Task: estimate the r2SCAN result for Al$_{2}$CaGe$_{2}$ (P-3m1).
Answer: mean formation energy of a set of vacancies 2.15 eV